First-principles data

Calculations on CuAuRe2O8 (space group I-4) with DFT-PBEsol yield a conventional cell volume of 313.5 Å³ and a number of atoms in the cell of 24.
Calculations on SrNiSiN (space group P4/nmm) with DFT-PBEsol yield a unit-cell volume of 121.5 Å³, a number of atoms in the cell of 8 and a volume per atom of 15.18 Å³.
Calculations on RbNa2BN2 (space group I4/mmm) with DFT-PBEsol yield a volume of the conventional unit cell of 188.1 Å³ and a number of formula units Z of 2.
Calculations on BePb2S3 (space group Immm) with DFT-r2SCAN yield a unit cell volume of 262.0 Å³ and a number of formula units Z of 2.
With r2SCAN+D3(BJ)-ATM, we obtain for Sc3B5N8 (space group P3m1) a cell volume V of 162.0 Å³ and a number of atoms in the cell of 16.
With DFT-HSE06, we obtain for LiZrCoSi (space group F-43m) a cell volume (Z = 4) of 206.4 Å³.
Calculations on VW (space group Cmmm) with DFT-PBEsol yield a volume of the conventional unit cell of 57.57 Å³ and a number of atoms in the cell of 4.
With DFT-r2SCAN, we obtain for Ce4As3 (space group I-43d) a cell volume V (Z = 4) of 757.1 Å³.
With DFT-PBEsol, we obtain for Li5AgS4 (space group C2/m) a conventional cell volume (20 atoms) of 373.7 Å³.
With DFT-PBEsol, we obtain for RbLiTa2O6 (space group R32) a volume of the unit cell (hexagonal axes) of 372.3 Å³ and a number of atoms in the cell of 30.
Calculations on YFe3IrAs12 (space group R-3) with DFT-r2SCAN yield a volume of the unit cell (hexagonal axes, 51 atoms) of 868.5 Å³ and a volume per atom of 17.03 Å³.
Calculations on ScMn2Ge2 (space group I4/mmm) with DFT-r2SCAN yield a unit cell volume of 166.0 Å³ and a number of formula units Z of 2.